Computed values

Calculations on osmium diantimonide (OsSb2) [Pnnm, orthorhombic] with OFR2 yield a calculated minimum vertical gap between the valence and conduction bands of 0.83 eV. With HSE06, we obtain for Ti2BiKO6 [R3, rhombohedral] a calculated minimum vertical gap between the valence and conduction bands of 4.14 eV. Experimentally, K0.5Bi0.5TiO3 (alloy, P4mm) has an optical gap of 3.01 eV (ceramic, direct, UV-visible). With HSE06, we obtain for famatinite Cu3SbS4 a calculated minimum vertical gap between the valence and conduction bands of 0.42 eV, a calculated Eg (with SOC) of 0.41 eV and a calculated lowest direct bandgap including spin-orbit interaction of 0.41 eV. In the lab, it shows a band gap of 0.74 eV (famatinite, 298 K). Calculations on NiHg4F10 [C2/m, monoclinic] with HSE06 yield a calculated minimum vertical gap between the valence and conduction bands of 2.26 eV and a calculated Eg (with SOC) of 2.26 eV.